First-principles data

| Compound | Symmetry | Case | Method | Result |
|---|---|---|---|---|
| Cs$_2$Cd$_3$ScF$_{12}$ | R-3m | - | r2SCAN meta-GGA | states at the Fermi level per eV per atom of its element (Cd 4d) 0.17; states at the Fermi level per eV per atom of its element (Sc 3d) 0.002; states at the Fermi level per eV per atom of its element (F 2p) 0.13 |
| CuAlTeSe | I212121 | - | r2SCAN shifted to the HSE06 gap | refractive index at 589 nm (along a) 2.96; refractive index at 589 nm (along b) 2.96; refractive index at 589 nm (along c) 2.99 |
| Mg2NbPt3Sb3 | Cc | - | r2SCAN meta-GGA | volume 20.7 Å³/atom |
| CsB$_3$O$_5$ | P2$_1$2$_1$2$_1$ | T = 300 K | r2SCAN meta-GGA | lattice thermal conductivity (a) 0.98 W/(m K); lattice thermal conductivity (c) 1.2 W/(m K) |
| Al$_2$MoO$_6$ | P4$_2$/mnm | - | r2SCAN shifted to the HSE06 gap | refractive index at long wavelengths 2.31; electronic permittivity 5.34; refractive index at 589 nm 2.45; birefringence at long wavelengths 0.142; birefringence at 589 nm 0.148; onset of direct absorption at 1 per μm 3.12 eV |
| CdAg$_5$ | F-43m | - | MACE-MPA-0 (machine-learned potential) | lowest optical phonon at the zone centre (negative if imaginary) -48.27 cm⁻¹ |
| TaSbO$_5$ | P2$_1$/c | temperature: 300 | Boltzmann equation in PET-MAD, on a structure that the potential relaxed and DFT didn't | mean lattice thermal conductivity at 300 K by the Boltzmann equation in a learned potential 15.39 W/(m K); lattice thermal conductivity in its best direction at 300 K by the Boltzmann equation in a learned potential 18.91 W/(m K); lattice thermal conductivity in its worst direction at 300 K by the Boltzmann equation in a learned potential 11.95 W/(m K); ratio of the best direction's lattice thermal conductivity to the worst's at 300 K by the Boltzmann equation in a learned potential 1.58; mean lattice thermal conductivity with one isotope of each element at 300 K by the Boltzmann equation in a learned potential 15.41 W/(m K); mean width of the phonons, as a share of their frequency, at 300 K by the Boltzmann equation in a learned potential 0.90 % |
| M′-NdTaO$_4$ | - | T = 300 K | r2SCAN meta-GGA | cubic forces at classical thermal displacements percent of harmonic 14; four phonon percent of heat carrying phonons scattering 4; tunnelling percent of conductivity 4 |
| Fr$_6$Co$_2$O$_5$ | Cm | - | r2SCAN+U+rVV10 shifted to the HSE06 gap | computed onset above band gap 0.62 eV; onset of direct absorption at 10 per μm 3.77 eV; direct absorption at 589 nm 0.011 per μm; efficiency of an ideal solar cell 0.5 μm thick by direct absorption 7.1 % |
| Ba$_3$SnMo$_4$O$_{16}$ | C2 | - | r2SCAN meta-GGA | formation energy -2.54 eV/atom |
| KNa$_2$POS$_3$ | Cm | - | r2SCAN meta-GGA | electron density of states mass 3.0 m_e; effective density of conduction states at 300 K 1.3e+20 per cm³; distance to the next conduction band 0.99 eV; hole mass 1.4 m_e; hole density of states mass 1.9 m_e; effective density of valence states at 300 K 6.6e+19 per cm³ |
| Mg$_2$Cu$_3$Ge | R-3m | - | r2SCAN meta-GGA | states at the Fermi level per eV per atom of its element (Cu 3d) 0.069; states at the Fermi level per eV per atom of its element (Ge 4s) 0.076; states at the Fermi level per eV per atom of its element (Ge 4p) 0.32 |